Task: estimate the r2SCAN result for LaGaO<sub>2</sub> (space group P2<sub>1</sub>).
Answer: unit cell volume 1223 Å³, number of formula units Z 18 and volume per atom 16.98 Å³

Q: What does rVV10 give for chlorotrifluoromethane (CClF<sub>3</sub>) (space group Cmc2<sub>1</sub>) (remark: doubtful: two programs disagree under rVV10)?
A: The unit-cell volume is 311.0 Å³ and the number of formula units Z is 4.

Task: estimate the MACE-MPA-0 (machine-learned potential) result for Li<sub>8</sub>CeO<sub>6</sub> (space group R-3).
Answer: volume of the conventional unit cell (hexagonal axes) 448.5 Å³ and number of formula units Z 3

Q: What does r2SCAN give for Mn<sub>5</sub>Co<sub>2</sub> (space group R-3m)?
A: The unit-cell volume (hexagonal axes, Z = 3) is 267.5 Å³ and the volume per atom is 12.74 Å³.

Task: estimate the r2SCAN result for Cu<sub>2</sub>ZnO<sub>4</sub> (space group R3m).
Answer: conventional cell volume (hexagonal axes) 425.9 Å³ and number of formula units Z 6

Task: estimate the r2SCAN result for CaY<sub>2</sub>InN (space group P4/mmm).
Answer: unit cell volume 113.0 Å³ and number of atoms in the cell 5

Q: What does HSE06 give for SnGeSi6 (space group I-4)?
A: The unit-cell volume is 350.5 Å³, the number of formula units Z is 2 and the volume per atom is 21.90 Å³.

Q: What does optB86b-vdW give for titanium tetrachloride (TiCl<sub>4</sub>) (space group P2<sub>1</sub>/c)?
A: The unit cell volume (20 atoms) is 581.4 Å³.

Task: estimate the r2SCAN result for Fe<sub>64</sub>PdSi<sub>63</sub> (space group Pm-3m).
Answer: unit-cell volume (128 atoms) 1303 Å³

Q: What does PBEsol give for In<sub>4</sub>GaSb<sub>5</sub> (space group Imm2)?
A: The cell volume is 667.7 Å³ and the number of formula units Z is 2.

Q: What does PET-OMATPES (a learned potential that was trained on r²SCAN), at its own relaxed structure and not DFT's give for Sc<sub>5</sub>Pb<sub>3</sub> (space group P6<sub>3</sub>/mcm)?
A: The unit cell volume is 389.8 Å³ and the number of atoms in the cell is 16.

Q: What does HSE06 give for Os<sub>2</sub>B<sub>3</sub> (space group P6<sub>3</sub>/mmc)?
A: The cell volume V is 94.31 Å³ and the number of formula units Z is 2.

Task: estimate the HSE06 result for CsRbInBiI<sub>6</sub> (space group R3).
Answer: unit-cell volume (hexagonal axes, Z = 3) 1507 Å³

Task: estimate the SevenNet-0 (machine-learned potential) result for In2GeSiO7 (space group Cm).
Answer: unit cell volume 284.5 Å³ and number of atoms in the cell 22

Task: estimate the r2SCAN result for Li3Cu4 (space group R3).
Answer: cell volume (hexagonal axes, 21 atoms) 257.5 Å³

Q: What does r2SCAN give for TaMoW<sub>6</sub> (space group Cmmm)?
A: The unit cell volume (Z = 2) is 257.2 Å³.